Calculated properties

* Al5NP2As2 [R3m]: PBEsol volume of the unit cell (hexagonal axes, 30 atoms) 576.3 Å³, volume per atom 19.21 Å³
* SrTeO3 [Ama2]: BEEF-vdW volume of the unit cell (Z = 4) 352.4 Å³
* tetragonal SrMnCuP$_2$ [No. 119]: HSE06 (remark: not the ground state; doubtful) volume of the unit cell (10 atoms) 190.5 Å³
* cubic LaRuZn$_4$ [No. 216]: r2SCAN volume of the unit cell (Z = 4) 400.7 Å³